First-principles data

| formula | symmetry | system | method | remark | result |
|---|---|---|---|---|---|
| monoclinic ordered Ga$_{0.25}$Al$_{0.75}$N | No. 8 | antisite nitrogen on the gallium sublattice ($\mathrm{N_{Ga}}$) | DD-RSH-CAM | - | trap level E$_t$ − E$_v$ (-1/-2) 4.31 eV; trap depth E$_c$ − E$_t$ (-1/-2) 1.34 eV; trap level E$_t$ − E$_v$ (-2/-3) 4.38 eV; trap depth E$_c$ − E$_t$ (-2/-3) 1.27 eV |
| a-La$_{40}$O$_{60}$ (at.%) | - | aluminum at the lanthanum position ($\mathrm{Al_{La}}$), site-averaged | DFT-r2SCAN | the same calculation in HSE06 failed its lab check; a learned potential made the glass | trap level E$_t$ − E$_v$ (+1/0) 0.10 eV; trap level E$_t$ − E$_v$ (0/-1) 3.30 eV |
| orthorhombic ordered Hg$_{0.5}$Cd$_{0.5}$Te | No. 31 | nitrogen at the tellurium position ($\mathrm{N_{Te}}$), 2a position with (x, y, z) = (0, 0.42, 0.87) | r2SCAN+rVV10 with HSE06 band edges | - | trap level E$_t$ − E$_v$ (0/-1) 0.04 eV; trap depth E$_c$ − E$_t$ (0/-1) 0.68 eV |
| chalcopyrite SnZnP$_2$ | - | tin vacancy defect ($\mathrm{Vac_{Sn}}$) | r2SCAN with HSE06 band edges | further charges may be stable | trap level E$_t$ − E$_v$ (+2/+1) 0.04 eV; trap depth E$_c$ − E$_t$ (+2/+1) 1.63 eV; trap level E$_t$ − E$_v$ (+1/0) 0.28 eV; trap depth E$_c$ − E$_t$ (+1/0) 1.40 eV |
| clinoenstatite (MgSiO$_3$) | No. 14 | silicon vacancy defect ($\mathrm{Vac_{Si}}$), reduced coordinates (0.46, 0.16, 0.25), position 4e | r2SCAN with HSE06 band edges | further charges may be stable | trap level E$_t$ − E$_v$ (+2/+1) 0.59 eV; trap depth E$_c$ − E$_t$ (+2/+1) 6.14 eV; trap level E$_t$ − E$_v$ (+1/0) 1.76 eV; trap depth E$_c$ − E$_t$ (+1/0) 4.96 eV; trap level E$_t$ − E$_v$ (-3/-4) 4.00 eV; trap depth E$_c$ − E$_t$ (-3/-4) 2.72 eV |
| monoclinic Bi$_6$MgO$_{16}$S$_2$ | No. 5 | oxygen vacancy defect ($\mathrm{Vac_{O}}$), Wyckoff 2b, (x, y, z) = (0, 0.28, 0.5) | r2SCAN with HSE06 band edges | further charges may be stable | trap level E$_t$ − E$_v$ (+2/0) 2.69 eV; trap depth E$_c$ − E$_t$ (+2/0) 1.62 eV |
| tetragonal BeCdTe$_2$ | No. 122 | cadmium vacancy defect ($\mathrm{Vac_{Cd}}$) | DFT-HSE06 | - | trap level E$_t$ − E$_v$ (-1/-2) 0.65 eV; trap depth E$_c$ − E$_t$ (-1/-2) 2.08 eV |
| hexagonal Sc$_2$O$_2$S | No. 194 | sulfur vacancy defect ($\mathrm{Vac_{S}}$) | DFT-HSE06 | further charges may be stable | trap level E$_t$ − E$_v$ (+2/+1) 1.80 eV; trap depth E$_c$ − E$_t$ (+2/+1) 1.39 eV; trap level E$_t$ − E$_v$ (+1/0) 2.41 eV; trap depth E$_c$ − E$_t$ (+1/0) 0.77 eV |
| CdSO₄·H₂O | No. 14 | point defect Oᵢ | DFT-HSE06 | - | trap level E$_t$ − E$_v$ (+1/0) 0.94 eV; trap depth E$_c$ − E$_t$ (+1/0) 4.68 eV; trap level E$_t$ − E$_v$ (0/-1) 3.39 eV; trap depth E$_c$ − E$_t$ (0/-1) 2.23 eV; trap level E$_t$ − E$_v$ (-1/-2) 4.02 eV; trap depth E$_c$ − E$_t$ (-1/-2) 1.60 eV |
| orthorhombic CdSiAsP | No. 24 | antisite arsenic on the silicon sublattice ($\mathrm{As_{Si}}$) | r2SCAN with HSE06 band edges | - | trap level E$_t$ − E$_v$ (+1/0) 1.24 eV; trap depth E$_c$ − E$_t$ (+1/0) 0.61 eV; trap level E$_t$ − E$_v$ (0/-1) 1.54 eV; trap depth E$_c$ − E$_t$ (0/-1) 0.31 eV |
| α-PbO2-type GeO$_2$ | No. 60 | interstitial hydrogen ($\mathrm{H_{i}}$) | DFT-HSE06 | - | trap level E$_t$ − E$_v$ (+1/0) 3.96 eV; trap depth E$_c$ − E$_t$ (+1/0) 0.02 eV |
| monoclinic AlCuTeS | No. 9 | antisite tellurium on the sulfur sublattice ($\mathrm{Te_{S}}$) | r2SCAN with HSE06 band edges | - | trap level E$_t$ − E$_v$ (0/-2) 2.43 eV; trap depth E$_c$ − E$_t$ (0/-2) 0.05 eV |
| rhombohedral ordered Mg$_{0.5}$Cd$_{0.5}$Se | No. 160 | selenium vacancy defect ($\mathrm{Vac_{Se}}$), 3a position with (x, y, z) = (0, 0, 0.88) | DFT-HSE06 | - | trap level E$_t$ − E$_v$ (+2/0) 1.25 eV; trap depth E$_c$ − E$_t$ (+2/0) 1.06 eV |
| half-Heusler NiScSb | - | carbon at the antimony position ($\mathrm{C_{Sb}}$) | r2SCAN with HSE06 band edges | - | trap level E$_t$ − E$_v$ (0/-1) 0.02 eV; trap depth E$_c$ − E$_t$ (0/-1) 0.37 eV |
| orthorhombic Ga$_3$LaSrO$_7$ | No. 35 | interstitial hydrogen ($\mathrm{H_{i}}$) | r2SCAN with HSE06 band edges | - | trap level E$_t$ − E$_v$ (+1/-1) 3.69 eV; trap depth E$_c$ − E$_t$ (+1/-1) 1.35 eV |
| PbUO2(SeO3)2 | Pmc21 | interstitial H | r2SCAN with HSE06 band edges | - | trap level E$_t$ − E$_v$ (+1/0) 1.89 eV; trap depth E$_c$ − E$_t$ (+1/0) 1.66 eV |
| CuAu-ordered In$_{0.5}$Al$_{0.5}$As | - | iron at the indium position ($\mathrm{Fe_{In}}$) | r2SCAN+rVV10 with HSE06 band edges | - | trap level E$_t$ − E$_v$ (0/-1) 0.85 eV; trap depth E$_c$ − E$_t$ (0/-1) 0.67 eV |
| trigonal Mg$_4$Bi$_2$O$_9$ | No. 165 | oxygen vacancy defect ($\mathrm{Vac_{O}}$), Wyckoff position 12g (0.03, 0.37, 0.92) | DFT-HSE06 | further charges may be stable | trap level E$_t$ − E$_v$ (+2/+1) 1.09 eV; trap depth E$_c$ − E$_t$ (+2/+1) 1.76 eV; trap level E$_t$ − E$_v$ (+1/0) 1.57 eV; trap depth E$_c$ − E$_t$ (+1/0) 1.28 eV |
| monoclinic In$_2$Cu$_2$TeS$_3$ | No. 5 | fluorine at the tellurium position ($\mathrm{F_{Te}}$) | r2SCAN with HSE06 band edges | further charges may be stable | trap level E$_t$ − E$_v$ (+1/-1) 0.98 eV; trap depth E$_c$ − E$_t$ (+1/-1) 0.06 eV |
| wurtzite AlN | No. 186 | yttrium–germanium defect pair ($\mathrm{Y_{Al}}$–$\mathrm{Ge_{Al}}$) | PBE0 | the host may rearrange around Ge_Al–Y_Al(-1) | trap level E$_t$ − E$_v$ (+1/-1) 4.98 eV |
| orthorhombic CsBF$_4$ | No. 62 | interstitial hydrogen ($\mathrm{H_{i}}$) | r2SCAN with HSE06 band edges | - | trap level E$_t$ − E$_v$ (+1/-1) 6.34 eV; trap depth E$_c$ − E$_t$ (+1/-1) 3.69 eV |
| triclinic Ag$_{10}$Si$_3$S$_{11}$ | No. 2 | interstitial hydrogen ($\mathrm{H_{i}}$) | DD-RSH-CAM | - | trap level E$_t$ − E$_v$ (+1/-1) 1.62 eV; trap depth E$_c$ − E$_t$ (+1/-1) 0.79 eV |
| grossular garnet Al$_2$Ca$_3$Si$_3$O$_{12}$ | - | calcium vacancy defect ($\mathrm{Vac_{Ca}}$) | DFT-HSE06 | further charges may be stable | trap level E$_t$ − E$_v$ (-1/-2) 1.62 eV; trap depth E$_c$ − E$_t$ (-1/-2) 5.44 eV |
| rhombohedral ordered CdTe$_{0.25}$Se$_{0.75}$ | No. 160 | fluorine at the tellurium position ($\mathrm{F_{Te}}$) | r2SCAN+rVV10 with HSE06 band edges | - | trap level E$_t$ − E$_v$ (+1/0) 0.90 eV; trap depth E$_c$ − E$_t$ (+1/0) 0.02 eV |